DFT results

Li2LuYSe4 in P2/m / DFT-PBEsol / volume of the conventional unit cell (8 atoms) 174.3 Å³
InGaS3 in R32 / DFT-PBE / volume of the conventional unit cell (hexagonal axes, Z = 6) 623.5 Å³